Calculated properties

Formula, Space group, Functional, Remark, Result
vanadium(IV) oxide, I41/amd, LDA, another spin order may be lower, net magnetic moment 0.97 μB/formula unit
SrMn2NAs, Cmcm, PBEsol, -, net moment per formula unit 0.00 μB
Si(SeO3)2, P21/c, PBE, -, net moment 0.00 μB per formula unit
BaSr2Ni6O12, P-6, r2SCAN, another spin order may be lower, magnetic moment 6.01 μB per formula unit
Pd3CuH4, Pm-3m, r2SCAN, -, net moment 0.00 μB/formula unit
ScMn6Sn4Ge2, P6/mmm, r2SCAN, -, net magnetic moment per formula unit 0.00 μB
(NH4)3Zn5In2F15, C2, r2SCAN, -, total spin moment 0.00 μB per formula unit
Pb8Fe3F24, P-1, r²SCAN+U, -, magnetic moment 6.00 μB/formula unit
HgGaS2Cl, I-42d, r²SCAN+rVV10, -, magnetic moment per formula unit 0.00 μB
In4As2Se3, Imm2, r2SCAN, -, magnetic moment 0.00 μB/formula unit
KTa2S4, Pm, r²SCAN+rVV10, -, net moment 0.00 μB/formula unit
Mo5N6, P63/mcm, r2SCAN, -, magnetic moment 0.00 μB/formula unit
Rb2Au2Hg, Ibam, PBE, -, total spin moment per formula unit 0.00 μB
Si2OS3, P2/c, r²SCAN+rVV10, -, total magnetic moment 0.00 μB/formula unit
Cd4Te3Se, I-42m, r²SCAN+rVV10, -, magnetic moment 0.00 μB/formula unit
MoV3O8, C2/m, PBEsol, another spin order may be lower, net magnetic moment 3.91 μB per formula unit